DFT results

We ran r2SCAN on Nb7B4C4 (Immm) and found that its molar heat capacity at constant volume at 50 K is 22 J/(mol K), its molar heat capacity at constant volume at 100 K is 92 J/(mol K), its molar heat capacity at constant volume at 200 K is 198 J/(mol K), its molar heat capacity at constant volume at 298 K is 264 J/(mol K), its molar heat capacity at constant volume at 600 K is 339 J/(mol K) and its molar heat capacity at constant volume at 1000 K is 360 J/(mol K).
When NaPrTe2 (Fd-3m, No. 227) is calculated with r2SCAN+rVV10, the molar heat capacity at constant volume at 50 K is 51.6 J/(mol K), the molar heat capacity at constant volume at 100 K is 82.4 J/(mol K), the molar heat capacity at constant volume at 200 K is 94.8 J/(mol K), the molar heat capacity at constant volume at 298 K is 97.6 J/(mol K), the molar heat capacity at constant volume at 600 K is 99.2 J/(mol K) and the molar heat capacity at constant volume at 1000 K is 99.6 J/(mol K).
When KEuSiS4 (P21, No. 4) is calculated with r2SCAN, the molar heat capacity at constant volume at 50 K is 52.5 J/(mol K), the molar heat capacity at constant volume at 100 K is 100.1 J/(mol K), the molar heat capacity at constant volume at 200 K is 140.7 J/(mol K), the molar heat capacity at constant volume at 298 K is 156.1 J/(mol K), the molar heat capacity at constant volume at 600 K is 169.4 J/(mol K) and the molar heat capacity at constant volume at 1000 K is 172.9 J/(mol K).
When K2Ca(CO3)2 (R-3m, No. 166) is calculated with r2SCAN, the molar heat capacity at constant volume at 50 K is 46 J/(mol K), the molar heat capacity at constant volume at 100 K is 108 J/(mol K), the molar heat capacity at constant volume at 200 K is 160 J/(mol K), the molar heat capacity at constant volume at 298 K is 186 J/(mol K), the molar heat capacity at constant volume at 600 K is 233 J/(mol K) and the molar heat capacity at constant volume at 1000 K is 256 J/(mol K).
We ran r2SCAN on Rb2Zn3O4 (C2/c, No. 15) and found that its molar heat capacity at constant volume at 50 K is 53.1 J/(mol K), its molar heat capacity at constant volume at 100 K is 108.0 J/(mol K), its molar heat capacity at constant volume at 200 K is 167.4 J/(mol K), its molar heat capacity at constant volume at 298 K is 192.6 J/(mol K), its molar heat capacity at constant volume at 600 K is 215.1 J/(mol K) and its molar heat capacity at constant volume at 1000 K is 221.4 J/(mol K).
When NASICON-type BaZr4(PO4)6 is calculated with r2SCAN, the molar heat capacity at constant volume at 50 K is 105 J/(mol K), the molar heat capacity at constant volume at 100 K is 252 J/(mol K), the molar heat capacity at constant volume at 200 K is 452 J/(mol K), the molar heat capacity at constant volume at 298 K is 574 J/(mol K), the molar heat capacity at constant volume at 600 K is 752 J/(mol K) and the molar heat capacity at constant volume at 1000 K is 822 J/(mol K).
We ran r2SCAN on double perovskite Sr2ScTaO6 (P21/c, No. 14) and found that its molar heat capacity at constant volume at 50 K is 38 J/(mol K), its molar heat capacity at constant volume at 100 K is 95 J/(mol K), its molar heat capacity at constant volume at 200 K is 167 J/(mol K), its molar heat capacity at constant volume at 298 K is 201 J/(mol K), its molar heat capacity at constant volume at 600 K is 234 J/(mol K) and its molar heat capacity at constant volume at 1000 K is 244 J/(mol K).
When CuHg2GaSe4 (I-42m, No. 121) is calculated with r2SCAN+rVV10, the molar heat capacity at constant volume at 50 K is 87.2 J/(mol K), the molar heat capacity at constant volume at 100 K is 146.4 J/(mol K), the molar heat capacity at constant volume at 200 K is 182.4 J/(mol K), the molar heat capacity at constant volume at 298 K is 192.0 J/(mol K), the molar heat capacity at constant volume at 600 K is 197.6 J/(mol K) and the molar heat capacity at constant volume at 1000 K is 199.2 J/(mol K).
When HoMoO4F (P21/c, No. 14) is calculated with r2SCAN, the molar heat capacity at constant volume at 50 K is 25.9 J/(mol K), the molar heat capacity at constant volume at 100 K is 64.4 J/(mol K), the molar heat capacity at constant volume at 200 K is 110.6 J/(mol K), the molar heat capacity at constant volume at 298 K is 133.0 J/(mol K), the molar heat capacity at constant volume at 600 K is 160.3 J/(mol K) and the molar heat capacity at constant volume at 1000 K is 168.7 J/(mol K).
When copper(II) selenate (CuSeO4) (P-1, No. 2) is calculated with r2SCAN, the molar heat capacity at constant volume at 50 K is 22.2 J/(mol K), the molar heat capacity at constant volume at 100 K is 49.8 J/(mol K), the molar heat capacity at constant volume at 200 K is 87.0 J/(mol K), the molar heat capacity at constant volume at 298 K is 108.6 J/(mol K), the molar heat capacity at constant volume at 600 K is 135.6 J/(mol K) and the molar heat capacity at constant volume at 1000 K is 144.0 J/(mol K).
When AuTaS2 (P-6m2, No. 187) is calculated with r2SCAN, the molar heat capacity at constant volume at 50 K is 28.0 J/(mol K), the molar heat capacity at constant volume at 100 K is 49.6 J/(mol K), the molar heat capacity at constant volume at 200 K is 76.4 J/(mol K), the molar heat capacity at constant volume at 298 K is 87.6 J/(mol K), the molar heat capacity at constant volume at 600 K is 96.4 J/(mol K) and the molar heat capacity at constant volume at 1000 K is 98.4 J/(mol K).
We ran r2SCAN+U on VP2O7 (Fdd2, No. 43) and found that its molar heat capacity at constant volume at 50 K is 24 J/(mol K), its molar heat capacity at constant volume at 100 K is 61 J/(mol K), its molar heat capacity at constant volume at 200 K is 119 J/(mol K), its molar heat capacity at constant volume at 298 K is 155 J/(mol K), its molar heat capacity at constant volume at 600 K is 210 J/(mol K) and its molar heat capacity at constant volume at 1000 K is 233 J/(mol K).